DFT results

SevenNet-0 (machine-learned potential) predicts that MnTiZr (No. 74) (remark: doubtful: it relaxed to a cell whose proportions differ from the given one's by over 8%) has a unit cell volume (Z = 4) of 199.2 Å³ and a volume per atom of 16.60 Å³. PET-OMAD-S (machine-learned potential) gives rocksalt ClCs (No. 225) a unit cell volume of 326.9 Å³ and a number of formula units Z of 4.